First-principles data

compound	symmetry	functional	result
Sr2AsI	R-3m, no. 166	r2SCAN+rVV10	As 4s electron count per atom (filled states) 1.8; VBM-referenced center of mass of the occupied As 4s partial DOS -8.67 eV; As 4p electron count per atom (filled states) 5.0; VBM-referenced center of mass of the occupied As 4p partial DOS -0.56 eV; I 5p electron count per atom (filled states) 5.7; VBM-referenced center of mass of the occupied I 5p partial DOS -3.75 eV
lutetium trihydroxide	R-3, no. 148	r2SCAN meta-GGA	Lu 5d electron count per atom (filled states) 1.1; VBM-referenced center of mass of the occupied Lu 5d partial DOS -2.70 eV; Lu 4f electron count per atom (filled states) 14; VBM-referenced center of mass of the occupied Lu 4f partial DOS -1.23 eV; O 2p electron count per atom (filled states) 5.0; VBM-referenced center of mass of the occupied O 2p partial DOS -2.33 eV
Sc6As3TeSe2	C2/m, no. 12	r2SCAN meta-GGA	Te 5s electron count per atom (filled states) 1.7; occupied Te 5s band center relative to the Fermi level -12.70 eV; Te 5p electron count per atom (filled states) 4.7; occupied Te 5p band center relative to the Fermi level -4.25 eV; Se 4p electron count per atom (filled states) 4.8; occupied Se 4p band center relative to the Fermi level -4.71 eV
La4Sb2O	P21/m	r2SCAN+rVV10	La 5d electron count per atom (filled states) 2.0; occupied La 5d band center relative to the Fermi level -2.25 eV; La 4f electron count per atom (filled states) 0.2; occupied La 4f band center relative to the Fermi level -2.17 eV; Sb 5s electron count per atom (filled states) 1.5; occupied Sb 5s band center relative to the Fermi level -9.29 eV